crystal	space group	method	result
ilmenite-type magnesium metastannate	R$\bar{3}$, #148	LDA	cell volume V (hexagonal axes) 330.0 Å³; number of formula units Z 6; volume per atom 11.00 Å³
Sc$_3$NiPd$_2$Ga$_3$	P$\bar{6}$2m, #189	r2SCAN	cell volume V (9 atoms) 148.9 Å³
V$_4$Ge$_3$Sn	R3m, #160	PBEsol	cell volume V (hexagonal axes) 426.2 Å³; number of atoms in the cell 24
α-titanium carbosilicide	-	revTPSS	cell volume V (Z = 2) 142.6 Å³
In3SbS6	P21/m	r2SCAN+rVV10	cell volume V 483.0 Å³; number of formula units Z 2
KZnAs	P$\bar{6}$m2, #187	r2SCAN+rVV10	cell volume V (Z = 1) 77.58 Å³; volume per atom 25.86 Å³
lutetium orthotantalate (LuTaO$_4$)	P2$_1$, #4	PW91	cell volume V 142.6 Å³; number of atoms in the cell 12; volume per atom 11.88 Å³
gallium monoarsenide (GaAs)	-	GFN1-xTB (tight binding)	cell volume V (Z = 4) 192.7 Å³; volume per atom 24.09 Å³